Calculated properties

Compound, Space group, System, Method, Remark, Result
LaAgAs₂, Fmm2, -, r2SCAN, -, interband contribution to ε2 at 3 eV 17; interband contribution to ε2 at 5 eV 9.2
VMnNi₂, P4/mmm, -, r2SCAN + spin-orbit coupling, -, orbital moment μL of V for spins parallel to the c axis -0.018 μB; orbital moment μL of Ni for spins parallel to the c axis 0.019 μB; V orbital moment for magnetization along the a axis -0.010 μB; Ni orbital moment for magnetization along the a axis 0.019 μB
Y₂ThSi₄, Immm, -, r2SCAN, -, smallest silicon–silicon separation d_min 2.33 Å; minimum Y–Si interatomic distance 2.95 Å; minimum Th–Si interatomic distance 3.14 Å
Pd₃Au, I4/mmm, "neutral gold-on-palladium antisite (site 2 of 2), gold-rich, 32 atoms/cell", r2SCAN, -, E_f -0.23 eV
Mo2WMn6Pt3, C2/m, -, MACE-MPA-0 (machine-learned potential), -, aggregate shear-wave velocity VS 2.553 km s⁻¹; elastic Debye temperature θD 351.9 K
Ra₂GdMoO₆, I4/mmm, -, r2SCAN+U, -, minimum Mo–O interatomic distance 1.92 Å; minimum Gd–O interatomic distance 2.28 Å; minimum Ra–O interatomic distance 3.02 Å
HfNbPtS₆, P3m1, under uniaxial strain of +1% in the [11-20] direction, r2SCAN+D3(BJ), -, volume 20.2 Å³ per atom
CsKH₂S₂, Pm, under biaxial strain of -2% in the (100) plane, HSE06, -, calculated bandgap energy 4.10 eV
TbBi₂O₄I, P4/mmm, -, HSE06, 4f levels left out, calculated direct gap Eg^dir 2.65 eV
Y3HfO, Pm-3m, -, AM05, -, volume 21.6 Å³ per atom
SrNiReO6, C2, -, r2SCAN+U, -, abs(m_spin) on Ni (SOC) 0.97 μB; total spin magnetic moment with spin-orbit coupling 1.00 μB per formula unit
CuGaCl4, P-42c, -, r2SCAN, -, most intense Raman peak 332 cm-1; strongest Raman peak area as % of total spectral area 36; scattering efficiency per unit path length and solid angle of the strongest Raman peak 560 ×10⁻⁹ per cm per sr; total Raman scattering efficiency 1600 ×10⁻⁹ per cm per sr; mean ε∞ 3.17